Calculated properties

compound, space group, system, theory, remark, result
Sr2YWO6, C2/m, -, HSE06, -, computed minimum direct band gap 1.31 eV
Zn₄TeSe₂S, I4̄2m, mobile holes (h⁺), HSE06 + SOC, -, "S (900 K, doping 1e+18 cm⁻³) 669 μV K⁻¹; S (900 K, doping 1e+19 cm⁻³) 472 μV K⁻¹; S (900 K, doping 1e+20 cm⁻³) 282 μV K⁻¹; S (900 K, doping 1e+21 cm⁻³) 125 μV K⁻¹"
Sc₃Pd₄Zn₂, C2/m, -, r²SCAN, -, C44 17.5 GPa; C55 42.1 GPa; C66 34.7 GPa; C15 5.8 GPa; C25 10.5 GPa; C35 6.1 GPa
PrAsTe, Pnma, -, r²SCAN+rVV10, -, rigidity modulus 42.4 GPa; modulus of elasticity 105 GPa; Poisson's ratio ν 0.24; ρ 6.89 g/cc; bulk modulus of elasticity 66.9 GPa; A_U 0.31
BaSrZn₂O₂Te₂, P3m1, -, r²SCAN, signs depend on the cell's orientation, electro-optic coefficient r33 -3.13 pm/V; electro-optic coefficient r51 -0.79 pm/V; electro-optic coefficient r22 0.49 pm/V; electro-optic coefficient r13 -0.44 pm/V
NiFe2O4, P4122, "double counting: following, bands: pbesol, kelvin: 600", "PBEsol+DMFT at 600 K, paramagnetic", -, "paramagnetic DFT+DMFT gap 4.29 eV; max. long-lived local moment m_z (DMFT, PM phase) 4.73 Bohr magnetons; maximum instantaneous local moment along a single axis (DMFT) 4.76 Bohr magnetons"
LiTiF₅, C2/c, native lithium interstitial, r²SCAN with HSE06 band edges, "further charges may be stable; Its formation energy is below zero at every Fermi level, so either the crystal takes up this defect in bulk, or a competing phase that would limit it isn't listed", full width at half maximum of the emission band at 300 K for hole capture at charge 0 0.82 eV
Nb₈Al, Fmmm, -, PBEsol, -, elastic Debye temperature θ_D 331.1 K